| Formula | Symmetry | Case | Theory | Remark | (S²σ/τ)_max at T = 300 K [×10¹⁰ W/(m K² s)] | (S²σ/τ)_max at T = 600 K [×10¹⁰ W/(m K² s)] | (S²σ/τ)_max at T = 900 K [×10¹⁰ W/(m K² s)] |
|---|---|---|---|---|---|---|---|
| trigonal CaBi2O6 | P-31m | p-type conduction | r2SCAN + spin-orbit coupling | The holes are so heavy that they may hop rather than move in bands, which the calculation assumes | 19 | 25 | 27 |